Simulation summary

Calculations on HfZr3O8 (Pmm2, no. 25) with GGA-PBE yield a volume of the unit cell of 312.4 Å³ and a number of formula units Z of 2. With r²SCAN, we obtain for FeCoGaGe (F-43m) a unit cell volume of 190.9 Å³ and a number of formula units Z of 4. Calculations on Sb4Te3 (R-3m, no. 166) with MS-B86bl yield a cell volume V (hexagonal axes, Z = 3) of 662.1 Å³. Calculations on TiV2 (P63/mmc, no. 194) with PET-OMAD-S (machine-learned potential) yield a unit cell volume of 171.5 Å³, a number of formula units Z of 4 and a volume per atom of 14.29 Å³.